{"formula": "triclinic W2La2O9", "xc": "r2SCAN", "electron Frohlich coupling": 5.85, "hole Frohlich coupling": 5.40, "hole polaron binding [meV]": 342, "mean longitudinal polar phonon [meV]": 58}
{"formula": "YCu2", "sg": "Imma", "xc": "r2SCAN", "states at the Fermi level [per eV per atom]": 0.61}